First-principles data

formula; space group; functional; result
tetragonal ordered CdSn0.5Si0.5As2; I-4; LDA; "cell volume V 399.7 Å³; number of atoms in the cell 16"
SrCuTeO6; P312; r²SCAN; "cell volume V (Z = 1) 122.0 Å³; volume per atom 13.55 Å³"
monoclinic intermetallic Ag3PdNi; P2/m; EAM (force field); cell volume V (10 atoms) 155.2 Å³
LiAu6Cd; P4/mmm; GGA-PBEsol; cell volume V (Z = 1) 133.6 Å³
tetragonal yttrium tantalum oxide (YTaO4); I-4m2; MACE-MPA-0 (machine-learned potential); "cell volume V (Z = 2) 182.0 Å³; volume per atom 15.17 Å³"
rhombohedral ZnCd3C4N8; R-3m; r²SCAN; "cell volume V (hexagonal axes) 604.6 Å³; number of formula units Z 3"
SnGe4Te5; R3m; r²SCAN+rVV10; cell volume V (hexagonal axes, 30 atoms) 841.8 Å³
tetragonal barium zirconium hafnium oxide (Ba2ZrHfO6); P4/mmm; r²SCAN; "cell volume V 146.6 Å³; number of formula units Z 1"
rock salt HfC; Fm-3m; GGA-PBE; "cell volume V 99.84 Å³; number of atoms in the cell 8"
trigonal ordered Cs1.5Li0.5CoBr4; P-3m1; r²SCAN+U+rVV10; "cell volume V 479.1 Å³; number of atoms in the cell 14; volume per atom 34.22 Å³"
rhombohedral hafnium titanium carbide (HfTi2C2); R-3m; r²SCAN; cell volume V (hexagonal axes, 15 atoms) 197.2 Å³
cubic strontium titanium aluminum oxide (Sr2TiAlO6); Fm-3m; r²SCAN; cell volume V (40 atoms) 458.3 Å³